Calculated properties

1. orthorhombic Ti₂NbVS₈ (Pmmm): AM05 (remark: doubtful) cell volume (Z = 1) 226.3 Å³
2. monoclinic MgGa₂GeN₄ (Pm): rSCAN cell volume 92.76 Å³, number of atoms in the cell 8
3. Sn4S7Se (P3m1): r²SCAN+D3(BJ) volume of the unit cell 280.5 Å³, number of atoms in the cell 12
4. MgZn3Y2Si4 (Fmmm): HSE06 volume of the conventional unit cell 727.6 Å³, number of atoms in the cell 40
5. cubic Sr₂SnPbO₆ (Fm3̄m): MACE-MPA-0 (machine-learned potential) cell volume (Z = 4) 593.8 Å³, volume per atom 14.84 Å³
6. HfGe3O8 (Pm): PBEsol unit cell volume 165.0 Å³, number of atoms in the cell 12, volume per atom 13.75 Å³
7. In2Ga3AsBi4 (Imm2): PET-OMat-S (machine-learned potential) unit cell volume (20 atoms) 683.3 Å³, volume per atom 34.17 Å³
8. orthorhombic Zr₃VMo₂Ge₄ (Amm2): r2SCAN unit cell volume 341.0 Å³, number of atoms in the cell 20
9. monoclinic Zr₂CuSi₂ (C2/m): r2SCAN cell volume 326.8 Å³, number of formula units Z 4
10. tetragonal germanium tetrabromide (GeBr₄) (I4̄2m): HSE06+D3 unit cell volume 390.1 Å³, number of atoms in the cell 10
11. rhombohedral Sr₃Pt₈Au (R3m): r2SCAN cell volume (hexagonal axes, Z = 3) 689.8 Å³
12. orthorhombic CaCo₆Ga₆ (Immm): r2SCAN unit-cell volume 359.8 Å³, number of formula units Z 2
13. hexagonal HfTiCSb (P6̄m2): r2SCAN cell volume V 129.1 Å³, number of formula units Z 2
14. hexagonal close-packed aluminum: PET-MAD-S 1.6 (machine-learned potential) conventional cell volume 32.01 Å³, number of atoms in the cell 2
15. SrPo (Fm-3m): r2SCAN volume of the conventional unit cell (8 atoms) 322.4 Å³
16. orthorhombic Sn₂Si₃ (Imm2): SOGGA11 unit cell volume (20 atoms) 507.3 Å³